First-principles data

- glassy In-Zn-Al-O (cation ratio In:Zn:Al = 62:24:14): r2SCAN (remark: a learned potential made the glass) ε(0) 14.624
- glassy Al-Si-Ge-O (cation ratio Al:Si:Ge = 56:34:10): r2SCAN (remark: a learned potential made the glass) ε(0) 6.622
- glassy Si-B-Al-Zr-O (cation ratio Si:B:Al:Zr = 39:28:20:13): r2SCAN (remark: a learned potential made the glass) ε(0) 5.597
- glassy Al₂₂Si₁₈O₄₂N₁₈: r2SCAN (remark: a learned potential made the glass) ε(0) 7.58
- glassy Si₂₁.₅Al₁₃.₈Y₅.₃O₃₅.₇N₂₃.₈: r2SCAN (remark: a learned potential made the glass) ε(0) 9.06
- glassy Al-Hf-O (cation ratio Al:Hf = 55:45): r2SCAN (remark: a learned potential made the glass) ε(0) 13.495
- amorphous As28In19Te53: r2SCAN (remark: a learned potential made the glass) ε(0) 22.991
- amorphous Al85Si15 oxide: r2SCAN (remark: a learned potential made the glass) ε(0) 8.495